formula & space group & functional & result \\
\hline
Zn2TeS & Cm & PET-OMat-S (machine-learned potential) & cell volume V 588.5 Å³; number of formula units Z 6 \\
V2Ta3Mo2C7 & R3m & DFT (r2SCAN) & cell volume V (hexagonal axes, Z = 3) 434.4 Å³; volume per atom 10.34 Å³ \\
NiGe & P6_3/mmc & DFT (PBE) & cell volume V (Z = 2) 56.95 Å³ \\
TlScAlF7 & Pm & r2SCAN+rVV10 & cell volume V (Z = 2) 274.4 Å³; volume per atom 13.72 Å³ \\
HfMnSn2 & P-3m1 & DFT (r2SCAN) & cell volume V (4 atoms) 91.68 Å³ \\
Li2CdSnSe4 & I-42m & hybrid DFT (HSE06) & cell volume V 418.8 Å³; number of formula units Z 2 \\
Ta6VCr2Co3 & Immm & MACE-MPA-0 (machine-learned potential) & cell volume V (Z = 2) 352.9 Å³ \\
cubic BaTiO3 & - & SevenNet-0 (machine-learned potential) & cell volume V (Z = 1) 65.72 Å³ \\